Computed values

tetragonal LaFeB (No. 129) by r2SCAN+rVV10 → unit cell volume 109.6 Å³, number of atoms in the cell 6
pyrite-type platinum diphosphide (No. 205) by DFT-r2SCAN → unit cell volume (Z = 4) 187.4 Å³, volume per atom 15.61 Å³
fluorite-type CoSi2 (Fm-3m) by MACE-MPA-0 (machine-learned potential) → unit cell volume 155.6 Å³, number of atoms in the cell 12
tetragonal Ta2FeSi2 (No. 127) by DFT-PBEsol → unit cell volume 140.5 Å³, number of formula units Z 2, volume per atom 14.05 Å³
cubic ordered Zr0.75Ti0.25O2 (No. 221) by DFT-PBEsol → unit cell volume 124.5 Å³, number of atoms in the cell 12
orthorhombic Sr2AuC (No. 63) by DFT-PBEsol → unit cell volume 388.8 Å³, number of formula units Z 4
monoclinic SrAg11Zn (No. 12) by DFT-r2SCAN → unit cell volume (26 atoms) 493.7 Å³
Ir6Ge2Si (P-6) by DFT-r2SCAN → unit cell volume (9 atoms) 131.4 Å³, volume per atom 14.60 Å³
triclinic C8H5FN2O6 (No. 2) by r2SCAN+D3(BJ) → unit cell volume 449.4 Å³, number of atoms in the cell 44
orthorhombic SnSiO4 (No. 47) by PET-OMAD-S (machine-learned potential) → unit cell volume 121.5 Å³, number of formula units Z 2, volume per atom 10.12 Å³
CuIn2AsS2 (I-4m2) by DFT-r2SCAN → unit cell volume 282.6 Å³, number of atoms in the cell 12, volume per atom 23.55 Å³
orthorhombic Ag3Cu3Al2 (No. 25) by PET-OMat-S (machine-learned potential) → unit cell volume 118.7 Å³, number of formula units Z 1, volume per atom 14.84 Å³
rhombohedral SiSn (No. 160) by DFT-PBE → unit cell volume (hexagonal axes) 1186 Å³, number of formula units Z 21
trigonal RbCrF3 (No. 152) by DFT-r2SCAN → unit cell volume 226.8 Å³, number of formula units Z 3
monoclinic Pd5PtAg2 (No. 10) by DFT-PBEsol → unit cell volume (Z = 1) 120.3 Å³, volume per atom 15.04 Å³
orthorhombic Ca2LaRh (No. 63) by DFT-r2SCAN → unit cell volume (16 atoms) 511.2 Å³